First-principles data

Within r2SCAN meta-GGA, BaLaPd2In4 in Amm2, No. 38 is found to have a unit-cell volume of 404.2 Å³ and a number of formula units Z of 2.
Within DFT (PBEsol), Ge3Si5 in P3m1, No. 156 is found to have a unit-cell volume of 168.7 Å³ and a number of formula units Z of 1.
Within PET-OMAD-S (machine-learned potential), CdTe is found to have a unit cell volume (8 atoms) of 274.1 Å³.
Within r2SCAN meta-GGA, LaVMn2 in Cmcm, No. 63 is found to have a unit-cell volume (80 atoms) of 1668 Å³ and a volume per atom of 20.85 Å³.
HfZr2Pt4Ge4 in Immm was studied in r2SCAN+rVV10, where its unit cell volume (Z = 2) equals 373.6 Å³.
Ag3NbS3Se in R3m, No. 160 was studied in HSE06 hybrid DFT, where its cell volume (hexagonal axes) equals 698.1 Å³ and its number of formula units Z equals 3.
YTaO4 in Cmc21, No. 36 was studied in DFT (PBEsol), where its cell volume (Z = 4) equals 313.4 Å³.
BaMnSO in P21/m, No. 11 was studied in r2SCAN meta-GGA, where its conventional cell volume (8 atoms) equals 161.4 Å³.
SnSiO4 in P-3m1, No. 164 was studied in LAK, where its unit-cell volume equals 262.6 Å³, its number of formula units Z equals 2 and its volume per atom equals 21.88 Å³.
Al3P2As in P3m1 was studied in PBE+D3, where its unit-cell volume equals 128.6 Å³ and its number of formula units Z equals 1.
Within r2SCAN meta-GGA, ZrV2Se4 in Cm, No. 8 is found to have a unit cell volume of 297.4 Å³, a number of atoms in the cell of 14 and a volume per atom of 21.24 Å³.
Ta3SiC in Cmcm was studied in r2SCAN meta-GGA, where its cell volume V (20 atoms) equals 283.3 Å³.
Within r2SCAN meta-GGA, ScNiMg in P-62m, No. 189 is found to have a conventional cell volume (Z = 3) of 157.6 Å³.
KIn2Sn2Br7 in Imm2, No. 44 was studied in r2SCAN+rVV10, where its conventional cell volume equals 878.6 Å³ and its number of atoms in the cell equals 24.
Within r2SCAN+U, KNiFeF6 in Imma is found to have a volume of the unit cell (36 atoms) of 543.6 Å³.
PbCd2Sn2S5 in I4/mmm, No. 139 was studied in DFT (PBEsol), where its cell volume V (Z = 2) equals 469.0 Å³.
Within r2SCAN meta-GGA, BaZrGe3O9 in P-6c2, No. 188 is found to have a cell volume V (Z = 2) of 438.5 Å³.
Within r2SCAN meta-GGA, RbCuTe in P63/mmc, No. 194 is found to have a volume of the conventional unit cell (Z = 2) of 185.9 Å³.
MgCuIn in F-43m was studied in HSE06 hybrid DFT, where its unit cell volume (Z = 4) equals 245.2 Å³.
WMoN in I-4m2, No. 119 was studied in r2SCAN meta-GGA, where its conventional cell volume equals 144.6 Å³ and its number of atoms in the cell equals 12.
Tl2MgHfS4 in C2/c, No. 15 was studied in r2SCAN+rVV10, where its volume of the conventional unit cell equals 728.6 Å³ and its number of atoms in the cell equals 32.
KF in Fm-3m was studied in DFT-LDA, where its cell volume equals 137.0 Å³ and its number of atoms in the cell equals 8.
VMo2S4 in C2/c was studied in r2SCAN meta-GGA, where its unit cell volume (56 atoms) equals 929.0 Å³ and its volume per atom equals 16.59 Å³.
Within r2SCAN meta-GGA, La2O2(CN2) in P-3m1, No. 164 is found to have a volume of the conventional unit cell (Z = 1) of 116.4 Å³.